Calculated properties

* MgZrO3 in R3c, (01-12) surface: r2SCAN (remark: may be polar) E_surf 1.89 J/m²
* PbTi4S8 in R-3m: r2SCAN lead 6s density of states at the Fermi energy per eV per lead atom 0.013, lead 6p density of states at the Fermi energy per eV per lead atom 0.13, titanium 3d density of states at the Fermi energy per eV per titanium atom 1.26, sulfur 3p density of states at the Fermi energy per eV per sulfur atom 0.099
* defect chalcopyrite zinc aluminum telluride, at 600 K: r²SCAN+rVV10 lattice thermal conductivity along the a axis 2.9 W/m-K, lattice thermal conductivity along the b axis 2.9 W/m-K, lattice thermal conductivity κ_l in the c direction 3.1 W/m-K
* Li2TiF6 in P42/mnm, (101) surface, ending in LiF over F: r2SCAN Δz of surface Li (positive away from the slab center) -0.33 Å, Δz of surface F (positive away from the slab center) -0.01 Å
* Mg₂Hf₂Ti in I4/mmm, No. 139, neutral vacancy on the Hf sublattice (V_Hf), 25-atom cell, from the pure elements: r²SCAN+SOC (remark: doubtful: it includes the strain energy of another functional's geometry) energy of formation 2.19 eV
* PdPtSe4 in P21/c, 1 + 1 superlattice: PET-OMAD-S (machine-learned potential) cell volume per atom 19.3 Å³/atom
* Cu₃InSb in P-6m2, No. 187: HSE06 electronic density of states near the Fermi level (within about 0.2 eV) 0.297 states/eV per atom
* TiRhZn₂ in P2₁/m, No. 11: r2SCAN Fermi-level density of states 0.54 per eV per atom
* Hf₃Zr₄TiN₈ in P3m1, No. 156, C-for-N substitution (C_N) (site 2 of 8), 12.5% C: PBEsol+DMFT long-time d-shell moment in the paramagnet (maximum over sites) 0.064 Bohr magnetons, largest instantaneous d-shell magnetic moment 1.393 Bohr magnetons
* Li4MgAu2Sn in P-4m2: HSE06 computed energy gap 0.00 eV
* Ti₃ON in R3c, No. 161: r2SCAN compression modulus 229 GPa
* Ba₂InAsSe₅ in Cmc2₁, No. 36: r²SCAN + SOC valence-band spin-splitting energy 50 meV, spin splitting of the conduction band 7 meV, conduction-band spin-splitting coefficient α 0.36 eV Å